With r²SCAN+rVV10, we obtain for C15H11NS [Cmc21] an electrons per atom (filled shells, S 3p) of 3.8 and a band centre from the valence band top (filled shells, S 3p) of -3.98 eV.